KNa2Bi (Pmmn) was studied in PBEsol, where its volume of the conventional unit cell equals 275.5 Å³, its number of formula units Z equals 2 and its volume per atom equals 34.44 Å³.
coesite (silica) was studied in r2SCAN, where its volume of the conventional unit cell equals 550.1 Å³ and its number of atoms in the cell equals 48.